Calculated properties

Al2BeSiN4 (No. 121)
functional: the RPA on the rivals' mixture (on r2SCAN's orbitals)
RPA energy with respect to decomposition products: 57 meV per atom